{"formula": "tetragonal Ti5MoFe4", "sg": "No. 123", "xc": "r2SCAN meta-GGA", "E_above_hull [meV atom⁻¹]": 45, "cohesive energy of the solid [eV atom⁻¹]": 4.93, "N(EF) [per eV per atom]": 0.45, "Sommerfeld constant without mass enhancement [mJ/(mol K²)]": 10.7, "calculated density [g/cm³]": 6.97}
{"formula": "Sr2MnTiO6", "sg": "Fm-3m", "xc": "r2SCAN+U", "isochoric heat capacity CV at T = 50 K [J/(mol K)]": 27, "isochoric heat capacity CV at T = 100 K [J/(mol K)]": 82, "isochoric heat capacity CV at T = 200 K [J/(mol K)]": 159, "isochoric heat capacity CV at T = 298 K [J/(mol K)]": 196, "isochoric heat capacity CV at T = 600 K [J/(mol K)]": 233, "isochoric heat capacity CV at T = 1000 K [J/(mol K)]": 243}